Computed values

When Sc4CoRh2Zn in R-3m is calculated with r2SCAN + SOC, the orbital moments (spins along [0.50 1 0.21], Co) is 0.045 μB, the orbital moments (spins along [0.50 1 0.21], Rh) is 0.003 μB, the orbital moments (spins along a, Co) is 0.044 μB and the orbital moments (spins along a, Rh) is 0.003 μB.